| formula | functional | remark | result |
|---|---|---|---|
| P63/mmc PtSn(10-10) on P31c Si3N4(10-10) | r²SCAN+rVV10 | this method failed a lab check: work of separation | work of separation 1.80 J/m^2 |
| ThP (100)/OsAs2 (010) junction | r²SCAN+rVV10 | this method failed a lab check: work of separation | work of separation 1.34 J/m^2 |
| Pt2B (0001)/RuO2 (100) junction | r²SCAN+rVV10 | - | work of separation 1.93 J/m^2; shortest nearest-neighbor distance across the interface 1.97 Å; contact potential difference -0.423 eV |
| Si (100)/MgTe (11-20) junction | r²SCAN+rVV10 | - | work of separation 1.24 J/m^2; shortest nearest-neighbor distance across the interface 2.58 Å; interface dipole potential step ΔV 0.53 eV |
| Sb (0001)/CoSi (001) stack | r²SCAN+rVV10 | - | work of separation 1.11 J/m^2; min(W_sep, 2γ_metal) 0.60 J/m^2; equilibrium contact angle 0 degrees; interface distance d_int 2.30 Å |
| WS2 (0001)/WSe2 (0001) junction, lattice match 2 | r²SCAN+rVV10 | - | work of separation 0.309 J/m^2; shortest nearest-neighbor distance across the interface 3.43 Å; interface dipole potential step ΔV 0.0471 eV |
| Pnma GdAlO3(100) on Fd-3m ZnAl2S4(110) | r²SCAN+rVV10 | - | work of separation 1.02 J/m^2; shortest nearest-neighbor distance across the interface 1.73 Å; interface dipole potential step ΔV -0.43 eV |
| PdCoO2 (0001)/MgB9N (0001) junction | r²SCAN+rVV10 | this method failed a lab check: work of separation | work of separation 5.39 J/m^2 |
| CaO2 (001)/GeS (100) junction | r²SCAN+rVV10 | - | work of separation 0.825 J/m^2; shortest nearest-neighbor distance across the interface 1.69 Å; interface dipole potential step ΔV 0.171 eV |
| Pd7Se4 (100)/HfS3 (001) junction, lattice match 2 | r²SCAN+rVV10 | this method failed a lab check: work of separation | work of separation 0.790 J/m^2 |
| TiIr3 (100)/MgO (100) junction | r²SCAN+rVV10 | this method failed a lab check: work of separation | work of separation 1.05 J/m^2 |
| Fm-3m ScSb(100) on Pm-3m YPt3(100) | r²SCAN+rVV10 | - | work of separation 3.31 J/m^2; shortest nearest-neighbor distance across the interface 2.81 Å; contact potential difference -1.03 eV |
| LiTl (110)/TaN (10-11) [P-62m] junction | r²SCAN+rVV10 | - | work of separation 1.86 J/m^2; shortest nearest-neighbor distance across the interface 1.93 Å; contact potential difference -0.44 eV |
| P63/mmc BaAgP(10-10) on I-42m Cu2CdGeTe4(001) | r²SCAN+rVV10 | - | work of separation 0.79 J/m^2; shortest nearest-neighbor distance across the interface 2.27 Å; interface dipole potential step ΔV -1.14 eV |
| Mo3Ge (111)/Ac (111) junction | r²SCAN+rVV10 | - | work of separation 2.95 J/m^2; shortest nearest-neighbor distance across the interface 3.00 Å; contact potential difference 1.34 eV |
| R-3m Sb(0001) on Cmcm NbB(001) | r²SCAN+rVV10 | - | work of separation 1.93 J/m^2; shortest nearest-neighbor distance across the interface 2.35 Å; contact potential difference 0.78 eV |
| CoAl (110)/rutile-structured TiO2 (101) stack | r²SCAN+rVV10 | this method failed its lab check | work of separation 1.68 J/m^2; min(W_sep, 2γ_metal) 1.68 J/m^2; equilibrium contact angle 112 degrees |
| TaTe4 (100)/AlB2-type YSi2 (11-20) junction | r²SCAN+rVV10 | - | work of separation 0.66 J/m^2; shortest nearest-neighbor distance across the interface 2.96 Å; contact potential difference 1.02 eV |
| TiSi2 (111) [Fddd]/Ni3Sn4 (20-1) junction, lattice match 3 | r²SCAN+rVV10 | - | work of separation 2.35 J/m^2; shortest nearest-neighbor distance across the interface 2.21 Å; contact potential difference 0.164 eV |
| V6C5 (0001)/CsH (111) junction | r²SCAN+rVV10 | this method failed a lab check: work of separation | work of separation 0.387 J/m^2 |
| Fm-3m SrO(100) on P3121 Te(10-10) | r²SCAN+rVV10 | - | work of separation 0.443 J/m^2; shortest nearest-neighbor distance across the interface 2.24 Å; interface dipole potential step ΔV -1.59 eV |
| Fm-3m CaS(100) on Fm-3m Rb2SnCl6(110) | r²SCAN+rVV10 | - | work of separation 0.15 J/m^2; shortest nearest-neighbor distance across the interface 3.10 Å; interface dipole potential step ΔV 0.16 eV |
| PbS (110)/RuAl2 (001) junction | r²SCAN+rVV10 | - | work of separation 1.27 J/m^2; shortest nearest-neighbor distance across the interface 2.39 Å; interface dipole potential step ΔV -0.673 eV |
| CaHCl (001)/hexagonal MoS2 (0001) junction | r²SCAN+rVV10 | - | work of separation 0.237 J/m^2; shortest nearest-neighbor distance across the interface 3.44 Å; interface dipole potential step ΔV 0.0340 eV |